DFT results

HgAg2SiTeSe3 in Cm by r2SCAN+rVV10 → field gradient Vzz (Ag) -6.30 ×10²¹ V/m², field gradient's asymmetry (Ag) 0.57, field gradient Vzz (Si) 0.74 ×10²¹ V/m², field gradient Vzz (Te) -44.1 ×10²¹ V/m², field gradient's asymmetry (Te) 0.61